## MgSO4 (space group Cmcm), Sc on Mg's site, in the growth that favours it most
r2SCAN with HSE06 band edges results
defect formation enthalpy with the Fermi energy at midgap: 1.43 eV

## anti-K2NiF4-type Sr4Sb2O
PBEsol+SOC results
hole conductivity effective mass (directional harmonic mean): 0.236 mₑ

## cubic KMgF3 (110) deposited on orthorhombic Sr3GeO (100)
r2SCAN+rVV10 with HSE06 band edges results
band offset VBM(KMgF3) − VBM(Sr3GeO): -8.66 eV
band offset CBM(KMgF3) − CBM(Sr3GeO): 0.476 eV

## Cs2LiTbCl6 (space group Fm-3m)
r2SCAN+rVV10 shifted to the HSE06 gap results
photon energy hν at the 10 per micron onset of direct absorption: 6.69 eV
direct absorption coefficient at 589 nm: 0.00 per μm
η_max of an ideal 0.5 μm thick solar cell (direct transitions only): 0.0 %

## Ba4HfS6 (space group R-3c), at 600 K
r2SCAN+rVV10 results
50% thermal conductivity accumulation frequency at 100 nm grain size: 41 1/cm
90% thermal conductivity accumulation frequency at 100 nm grain size: 104 1/cm

## crystalline Ta3WC4 on amorphous HfSiO4
r2SCAN results
remark: a learned potential made the glass; this method failed its lab check
EWF: 4.298 eV

## Sc5Hf (space group Amm2)
r2SCAN results
fractional change in magnetic moment per fractional change in volume: 0.11
bulk modulus (K): 63.5 GPa

## InV3O8 (space group C2/c)
r2SCAN+U results
altermagnetic (AM) stabilisation energy ΔE = min(E_non-AM) − min(EAM): -8.0 meV per magnetic atom

## Mg5B4 (space group Pmmm), spin polarisation off
r2SCAN results
atomic volume: 14 Å³ per atom

## ordered Mg0.5Hg0.5S (space group Pmc21)
PBEsol results
remark: doubtful
mean electronic dielectric constant ε∞: 6.253
isotropically averaged refractive index n(λ → ∞): 2.501

## BiScRuO6 (space group P-31c)
r2SCAN results
mean atomic spin moment of ruthenium including its induced spin density: 2.14 μ_B

## Y2GaSi2 (space group Immm), (100) surface, 4.0 Å film
PBEsol results
density of electronic states g(E) within roughly 0.2 eV on either side of the Fermi level: 0.600 states/eV per atom

## Ba(NO3)Cl (space group Pnma), K on Ba's site, in equilibrium with the phases into which the crystal would decompose
r2SCAN with HSE06 band edges results
remark: further charges may be stable
formation energy E_f of the defect with charge 0 for a Fermi level at the top of the valence band: 1.73 eV
formation energy E_f of the defect with charge -1 for a Fermi level at the top of the valence band: 3.52 eV

## Rh2PtZn3 (space group P-3m1)
r2SCAN results
imaginary part of the interband dielectric function at 0.5 eV: 27
imaginary part of the interband dielectric function at 0.75 eV: 17
imaginary part of the interband dielectric function at 1 eV: 17
imaginary part of the interband dielectric function at 1.25 eV: 15
imaginary part of the interband dielectric function at 1.5 eV: 16
imaginary part of the interband dielectric function at 2 eV: 18

## BaSr4Al9 (space group R-3m)
r2SCAN results
partial DOS of Ba 5d states at EF per eV and Ba atom: 0.41
partial DOS of Sr 4d states at EF per eV and Sr atom: 0.43
partial DOS of Al 3p states at EF per eV and Al atom: 0.33

## LaYSn2 (space group Amm2)
r2SCAN results
density: 6.438 g/cm³
mean nearest-neighbour (NN) spacing: 3.127 Å
a-axis lattice constant: 4.382 Å
unit-cell edge length b: 4.665 Å
cell parameter along the c axis: 11.74 Å
⟨dNN⟩ (Sn site, 2-fold coordination): 3.034 Å